Computed values

compound  space group  theory  remark  result
monoclinic MgY4Se7  #8  DFT-PBEsol  -  lowest optical phonon at the zone centre (negative if imaginary) 41.66 cm⁻¹
trigonal AlB2N2As  #156  DFT-HSE06  doubtful: it includes the strain energy of another functional's geometry  formation energy -0.4 eV per atom